First-principles data

| Crystal | Symmetry | Functional | Result |
|---|---|---|---|
| Cu3VSe4 | Fmm2 | r2SCAN | unit cell volume 673.9 Å³; number of formula units Z 4 |
| Tl3Er7In6O24 | R-3 | r2SCAN | unit cell volume (hexagonal axes) 1678 Å³; number of formula units Z 3 |
| InNbO3 | P4mm | r2SCAN+rVV10 | unit cell volume 72.90 Å³; number of formula units Z 1; volume per atom 14.58 Å³ |
| NaHgBr2 | R-3m | PET-OMat-S (machine-learned potential) | unit cell volume (hexagonal axes, Z = 3) 360.4 Å³; volume per atom 30.04 Å³ |
| Hf2Au3Zn | P4mm | r2SCAN | unit cell volume (6 atoms) 108.3 Å³ |
| MoNbCN | P4/mmm | PBEsol | unit cell volume (4 atoms) 41.65 Å³ |
| MgAu2In | Fm-3m | PET-OMat-S (machine-learned potential) | unit cell volume 308.4 Å³; number of formula units Z 4 |
| Re4RuC3 | P-6m2 | r2SCAN | unit cell volume (8 atoms) 88.72 Å³ |
| CuGaSSe | Pmm2 | PBE | unit cell volume 84.20 Å³; number of formula units Z 1; volume per atom 21.05 Å³ |
| Al5AsP4 | Cm | PET-OMAD-S (machine-learned potential) | unit cell volume (20 atoms) 418.5 Å³ |
| RuIr | P4/mmm | PBEsol | unit cell volume (2 atoms) 27.31 Å³ |
| trilithium arsenide | Pm-3n | PBEsol | unit cell volume (Z = 2) 115.0 Å³ |